Compound; Space group; Method; ω_upper/ω_lower of the lowest phonon gap (MLIP, 1 if none); Vibrational zero-point energy calculated with a machine learning force field [meV atom⁻¹]; Vibrational entropy at 298 K by a learned potential [J/(mol K)]
Co-Zn-In compound CoZn2In; P-421m, tetragonal; PET-OMat, harmonic, on a structure that the potential relaxed and DFT didn't; 1.04; 26.2; 152.8
Zr-Zn-Sn compound Zr2Zn2Sn; Cmmm, orthorhombic; PET-MAD, harmonic, on a structure that the potential relaxed and DFT didn't; 1; 27.0; 181.0
zinc platinum oxide (Zn3PtO5); Pbam, orthorhombic; PET-MAD, harmonic, on a structure that the potential relaxed and DFT didn't; 1; 63.7; 183.6
SnSiO4; P-1, triclinic; a learned potential, harmonic, on a structure that the potential relaxed and DFT didn't; 1.01; 90.7; 87.0
niobium silicide (Nb5Si2); P21/m, monoclinic; PET-MAD, harmonic, on a structure that the potential relaxed and DFT didn't; 1.12; 42.1; 184.1
cobalt osmium silicide (CoOs7Si8); Pm-3m, cubic; a learned potential, harmonic, on a structure that the potential relaxed and DFT didn't; 1; 43.7; 413
Hf(CO3)2; Pa-3; PET-MAD, harmonic, on a structure that the potential relaxed and DFT didn't; 1.1; 105.4; 167.4
Ba3Al2TiB2O10F2; Amm2, orthorhombic; a learned potential, harmonic, on a structure that the potential relaxed and DFT didn't; 1.07; 79.4; 388